Computed values

HgMg2S2Se (P3m1) by DFT-PBEsol (remark: without LO-TO splitting) → top optical phonon 332 cm-1
ordered Al0.6Ga0.2In0.2N (Imm2) by DFT-PBEsol (remark: without LO-TO splitting) → top optical phonon 733 cm-1
Rb3BrI2 (P-3m1) by SevenNet-l3i5 (machine-learned potential) (remark: without LO-TO splitting) → top optical phonon 91 cm-1
Al5N2P2As (R3m) by DFT-PBEsol (remark: without LO-TO splitting) → top optical phonon 698 cm-1
Ba2CaAl2P4 (C2/m) by r2SCAN+rVV10 (remark: without LO-TO splitting) → top optical phonon 450 cm-1
Mn3TiS6 (R3) by DFT (r2SCAN) (remark: without LO-TO splitting) → top optical phonon 328 cm-1
FePt2Ni (P4/mmm) by DFT (r2SCAN) (remark: without LO-TO splitting) → top optical phonon 230 cm-1
In3AsO7 (C2221) by DFT (r2SCAN) (remark: without LO-TO splitting) → top optical phonon 860 cm-1
Zr7O11N2 (P1) by DFT (r2SCAN) (remark: without LO-TO splitting) → top optical phonon 780 cm-1
SrCaMgAsP (Cmc21) by DFT-PBEsol (remark: without LO-TO splitting) → top optical phonon 309 cm-1
LiPd2Ni9 (P-3m1), on the lattice of LiPd2Cu9 by PET-OMat-S (machine-learned potential) (remark: without LO-TO splitting) → top optical phonon 392 cm-1
ordered In0.5Ga0.5Br2 (P2/c) by r2SCAN+rVV10 (remark: without LO-TO splitting) → top optical phonon 281 cm-1